Calculated properties

r²SCAN+U and HSE06 predicts that BaFe(AsO4)2 (space group C2/m) has a frequency of the strongest IR mode of 754 cm^-1, an IR intensity of the most intense mode of 2707 km/mol, a total IR intensity of 9661 km/mol and a maximum polar LO phonon wavenumber of 902 cm^-1.
DFT (r2SCAN) predicts that oxide argyrodite Li6O(PO4)Br has a frequency of the strongest IR mode of 506 cm^-1, an IR intensity of the most intense mode of 2810 km/mol, a total IR intensity of 6564 km/mol and a maximum polar LO phonon wavenumber of 1084 cm^-1.
r²SCAN+U and HSE06 predicts that Sm2CoMnO6 (space group P21/c, #14) has a frequency of the strongest IR mode of 445 cm^-1, an IR intensity of the most intense mode of 1216 km/mol, a total IR intensity of 8917 km/mol and a maximum polar LO phonon wavenumber of 678 cm^-1.
r²SCAN+rVV10 and r²SCAN gives SrLaAuSeS2 (space group Cmcm, #63) a frequency of the strongest IR mode of 174 cm^-1, an IR intensity of the most intense mode of 501 km/mol, a total IR intensity of 1881 km/mol and a maximum polar LO phonon wavenumber of 272 cm^-1.
DFT (r2SCAN) predicts that Ca2Pd3O8 (space group C2/m, #12) has a frequency of the strongest IR mode of 507 cm^-1, an IR intensity of the most intense mode of 1373 km/mol, a total IR intensity of 7858 km/mol and a maximum polar LO phonon wavenumber of 666 cm^-1.
r²SCAN+U and HSE06 gives AgMn3(H2AsO4)(AsO4)2 (space group C2/c, #15) a frequency of the strongest IR mode of 1935 cm^-1, an IR intensity of the most intense mode of 10140 km/mol, a total IR intensity of 26538 km/mol and a maximum polar LO phonon wavenumber of 2109 cm^-1.
DFT (r2SCAN) gives BiAlF6 (space group R-3, #148) a frequency of the strongest IR mode of 531 cm^-1, an IR intensity of the most intense mode of 1357 km/mol, a total IR intensity of 3361 km/mol and a maximum polar LO phonon wavenumber of 692 cm^-1.
DFT (r2SCAN) gives Y6WO12 (space group R-3) a frequency of the strongest IR mode of 327 cm^-1, an IR intensity of the most intense mode of 4943 km/mol, a total IR intensity of 20180 km/mol and a maximum polar LO phonon wavenumber of 698 cm^-1.
r²SCAN+rVV10 and r²SCAN gives zirconium disulfide (space group P63mc, #186) a frequency of the strongest IR mode of 162 cm^-1, an IR intensity of the most intense mode of 2367 km/mol, a total IR intensity of 2463 km/mol and a maximum polar LO phonon wavenumber of 349 cm^-1.
r²SCAN+U and HSE06 gives BaCr(PO4)2 (space group P-3, #147) a frequency of the strongest IR mode of 945 cm^-1, an IR intensity of the most intense mode of 7490 km/mol, a total IR intensity of 14526 km/mol and a maximum polar LO phonon wavenumber of 1152 cm^-1.
DFT (r2SCAN) gives Mg2InTaN4 (space group I-42m) a frequency of the strongest IR mode of 644 cm^-1, an IR intensity of the most intense mode of 4013 km/mol, a total IR intensity of 7944 km/mol and a maximum polar LO phonon wavenumber of 786 cm^-1.
r²SCAN+U and HSE06 gives CaBiCoO5 (space group P21/c, #14) a frequency of the strongest IR mode of 429 cm^-1, an IR intensity of the most intense mode of 982 km/mol, a total IR intensity of 5523 km/mol and a maximum polar LO phonon wavenumber of 702 cm^-1.
r²SCAN+U and HSE06 gives Ca4ZnCoSi4O14 (space group P-4, #81) a frequency of the strongest IR mode of 912 cm^-1, an IR intensity of the most intense mode of 2945 km/mol, a total IR intensity of 14452 km/mol and a maximum polar LO phonon wavenumber of 1091 cm^-1.
DFT (r2SCAN) predicts that TaSeO5 (space group P1, #1) has a frequency of the strongest IR mode of 571 cm^-1, an IR intensity of the most intense mode of 1813 km/mol, a total IR intensity of 8197 km/mol and a maximum polar LO phonon wavenumber of 1001 cm^-1.
r²SCAN+U and HSE06 predicts that CoTi2O5 (space group C2/c) has a frequency of the strongest IR mode of 251 cm^-1, an IR intensity of the most intense mode of 1573 km/mol, a total IR intensity of 12223 km/mol and a maximum polar LO phonon wavenumber of 882 cm^-1.
DFT (r2SCAN) predicts that orthorhombic strontium zirconate (space group Pnma, #62) has a frequency of the strongest IR mode of 209 cm^-1, an IR intensity of the most intense mode of 833 km/mol, a total IR intensity of 6409 km/mol and a maximum polar LO phonon wavenumber of 708 cm^-1.